[PBEsol+DMFT] Ru3Ge (space group Pm-3m, no. 221): electronic heat capacity coefficient γ = 30.400 mJ/(mol K²)
[PBEsol+DMFT] TiCuAl2 (space group P4/mmm, no. 123): electronic heat capacity coefficient γ = 4.820 mJ/(mol K²)
[PBEsol+DMFT] Co4PtNi8 (space group C2/m), (100) surface, 3.9 Å film: electronic heat capacity coefficient γ = 491.1 mJ/(mol K²)
[PBEsol+DMFT] Ta2NbP3 (space group R32), (10-10) surface, 4.9 Å film: electronic heat capacity coefficient γ = 11.340 mJ/(mol K²)
[PBEsol+DMFT] HfTi2Li3 (space group P4/mmm, no. 123): electronic heat capacity coefficient γ = 34.578 mJ/(mol K²)
[PBEsol+DMFT] HfZrNi4 (space group F-43m, no. 216): electronic heat capacity coefficient γ = 13.626 mJ/(mol K²)
[PBEsol+DMFT] CrRh2 (space group P63/mmc, no. 194), (0001) face, 12.7 Å film: electronic heat capacity coefficient γ = 6.750 mJ/(mol K²)
[PBEsol+DMFT] Nb3Se2 (space group I4/mmm, no. 139): electronic heat capacity coefficient γ = 5.120 mJ/(mol K²)